When ScAg<sub>2</sub> (I4/mmm, #139) is calculated with DFT (r2SCAN), the bulk modulus B is 99 GPa.

We ran PET-MAD-S 1.6+D3(BJ) (machine-learned potential) on Y<sub>2</sub>H<sub>2</sub>FBr<sub>3</sub> (P3m1, #156) and found that its bulk modulus B is 35 GPa.

When BaCo3(P2O7)2 (P21/c) is calculated with r2SCAN+U, the bulk modulus B is 92 GPa.

When ScIr<sub>3</sub>B<sub>4</sub> (P6<sub>3</sub>/m, #176) is calculated with DFT (r2SCAN), the bulk modulus B is 275 GPa.

When Ba<sub>2</sub>CoCuN (P4/mmm, #123) is calculated with DFT (r2SCAN), the bulk modulus B is 55 GPa.

When AgGeSiP<sub>3</sub> (Cm, #8) is calculated with DFT (r2SCAN), the bulk modulus B is 86 GPa.

When diopside (calcium magnesium metasilicate) (C2/c, #15) is calculated with HSE06+D3, the bulk modulus B is 122 GPa. As measured, it has a bulk modulus of 108 GPa (diopside, single crystal, 298 K).

We ran DFT (PBEsol) on Mn<sub>2</sub>Co<sub>3</sub>Al (Cmmm, #65) and found that its bulk modulus B is 221 GPa.